Calculations on quadruple perovskite SrCu3Fe4O12 (space group Im-3) with r2SCAN+U yield an energy above the convex hull of 38 meV/atom, a DOS(EF) of 0.21 per eV per atom, a bare linear specific-heat coefficient γb of 9.8 mJ/(mol K²) and a density of 5.71 g/cm³.

With r2SCAN+rVV10, we obtain for Ba3Pt2Sb4 (space group C2/m) an energy above the convex hull of 61 meV/atom, a crystal binding energy relative to isolated atoms of 4.34 eV/atom, a DOS(EF) of 0.35 per eV per atom, a bare linear specific-heat coefficient γb of 7.47 mJ/(mol K²), a density of 7.93 g/cm³ and an E_form (SOC) of -0.978 eV/atom.

Calculations on PdAl2 (space group P-62m) with r²SCAN yield a lowest optical phonon frequency at Γ (imaginary shown as negative) of 37.90 1/cm, a directionally averaged linear coefficient of thermal expansion (CTE) at room temperature of 14.42 ppm/°C, a macroscopic Grüneisen parameter at room temperature of 2.231, a Cp (300 K) of 70.89 J/(mol K) and an entropy at 298.15 K of 86.82 J/(mol K).

Calculations on Cs2PtH4 (space group P42/mnm) with r²SCAN yield a vibrational entropy at 50 K of 56.0 J/(mol K), a vibrational entropy at 100 K of 102.9 J/(mol K), a vibrational entropy at 200 K of 158.9 J/(mol K), a vibrational entropy at 298 K of 198.1 J/(mol K), a vibrational entropy at 600 K of 282.1 J/(mol K) and a vibrational entropy at 1000 K of 357.0 J/(mol K).

Calculations on AuGeSb (space group C2) with r2SCAN+rVV10 yield an energy above the convex hull of 7 meV/atom, a crystal binding energy relative to isolated atoms of 3.58 eV/atom, a DOS(EF) of 0.03 per eV per atom, a bare linear specific-heat coefficient γb of 0.21 mJ/(mol K²), a density of 8.91 g/cm³ and an E_form (SOC) of -0.029 eV/atom.

With PBEsol+DMFT at 600 K with a fixed double counting, we obtain for Ti4ZnN2 (space group Cmcm) a proportion of states on the magnetic ions at the poorer edge of the DMFT band gap, defined as 0 if the gap is absent or set by a broad band of 0.00 % and an electronic heat capacity coefficient by DMFT of 6.65 mJ/(mol K²).

With r²SCAN, we obtain for Ni2PdCu3 (space group R-3m) an energy above the convex hull of 79 meV/atom, a crystal binding energy relative to isolated atoms of 4.17 eV/atom, a DOS(EF) of 0.69 per eV per atom, a bare linear specific-heat coefficient γb of 9.72 mJ/(mol K²) and a density of 9.74 g/cm³.

With PBEsol+DMFT, we obtain for PtPdTe3Se (space group Cm) a linear specific heat coefficient γ of 7.014 mJ/(mol K²).